Formula  Symmetry  Functional  Result
AlB2-type VB2  -  r²SCAN+D3(BJ)-ATM  conventional cell volume (Z = 1) 23.08 Å³
L12 Ni3Fe  #221  r2SCAN  conventional cell volume (Z = 1) 43.39 Å³
Si2OBr2  C2/m  r²SCAN+D4  conventional cell volume 268.9 Å³; number of atoms in the cell 10
Pd10ZnCd  #12  HSE06  conventional cell volume 364.0 Å³; number of formula units Z 2